| Crystal | Symmetry | Theory | Remark | Result |
|---|---|---|---|---|
| MnHgCl2 | C2/m | SevenNet-0 (machine-learned potential) | doubtful: it relaxed to a cell whose proportions differ from the given one's by over 8% | unit-cell volume 248.1 Å³; number of atoms in the cell 8 |
| Ge7Si2C3 | Cm | r²SCAN | - | unit-cell volume 395.7 Å³; number of formula units Z 2 |
| CaTlSbBr$_{2}$F$_{4}$ | C2, #5 | PET-MAD-S 1.6 (machine-learned potential) | - | unit-cell volume 443.2 Å³; number of atoms in the cell 18 |
| Nb$_{5}$Rh$_{3}$ | P$\bar{4}$m2, #115 | GGA-PBE | - | unit-cell volume (Z = 1) 133.1 Å³ |